WSiC2 in P63mc / CHGNet 0.3.0 (machine-learned potential) / unit cell volume (Z = 2): 92.27 Å³